DFT results

HfTe6 in C2/m by r2SCAN+D4 -> unit cell volume (28 atoms) 931.3 Å³